DFT results

We ran r2SCAN meta-GGA on Zr₈C₅O₄ [Immm, orthorhombic] and found that its cell volume (Z = 2) is 447.8 Å³. We ran SevenNet-0 (machine-learned potential) on Nb₃Co [Pm3̄n, cubic] and found that its cell volume (8 atoms) is 130.9 Å³. When Nb₂Si₂BiSb [P4mm, tetragonal] is calculated with DFT (PBEsol), the cell volume (Z = 1) is 110.9 Å³. When CdGaON [Pca21] is calculated with r2SCAN+rVV10, the cell volume (Z = 4) is 212.8 Å³. When MgIn₂Ge₂ [P4/mbm, tetragonal] is calculated with r2SCAN+rVV10, the cell volume (Z = 2) is 222.2 Å³. When Sc₃InB₄ [Pmmm, orthorhombic] is calculated with r2SCAN meta-GGA, the cell volume is 103.1 Å³, the number of formula units Z is 1 and the volume per atom is 12.89 Å³. When CaAl₂Ge₂ [P3̄m1, trigonal] is calculated with DFT (PBE), the cell volume (Z = 1) is 110.2 Å³. When Pd₅Hg [C2/m, monoclinic] is calculated with DFT-LDA, the cell volume (36 atoms) is 535.7 Å³. When V4WC4N [R-3m] is calculated with GFN1-xTB (tight binding), the cell volume (hexagonal axes) is 263.3 Å³ and the number of formula units Z is 3. We ran DFT-LDA on RuPd₃ [Pm3̄m, cubic] and found that its cell volume (Z = 1) is 55.58 Å³. We ran DFT (PBEsol) on PbCd₂SnSe₄ [Pmm2, orthorhombic] and found that its cell volume (8 atoms) is 199.4 Å³ and its volume per atom is 24.92 Å³. We ran r2SCAN meta-GGA on Zn₅Ga₂ [I4/mmm, tetragonal] and found that its cell volume is 212.9 Å³ and its number of formula units Z is 2.